| formula | symmetry | system | method | lattice thermal conductivity [W/(m K)] | isotopically pure lattice thermal conductivity [W/(m K)] | lattice thermal conductivity in 100 nm grains [W/(m K)] | lattice thermal diffusivity [mm²/s] | isochoric heat capacity [MJ/(m³ K)] | heat capacity weighted anharmonic linewidth percent of frequency |
|---|---|---|---|---|---|---|---|---|---|
| NiO6TeZr | P-31c | at 300 K | r2SCAN+U | 4.4 | 4.5 | 3.2 | 1.7 | 2.63 | 2.2 |